First-principles data

| Formula | Space group | Method | Energy of formation [eV/atom] |
|---|---|---|---|
| Hf3TiIr12 | P4/mmm | r2SCAN | -0.83 |